First-principles data

Calculations on Ce2SnPbO6 (cerium tin lead oxide) (R3) with PBEsol yield a unit cell volume (hexagonal axes) of 489.8 Å³ and a number of atoms in the cell of 30.
With r2SCAN+rVV10, we obtain for LiHS (P4/nmm) a cell volume V (Z = 2) of 96.54 Å³.
Calculations on InBiO2 (P4mm) with r²SCAN yield a unit cell volume of 73.75 Å³, a number of formula units Z of 1 and a volume per atom of 18.44 Å³.
With PBEsol, we obtain for La5As4Bi (R-3m) a volume of the conventional unit cell (hexagonal axes, 30 atoms) of 891.7 Å³.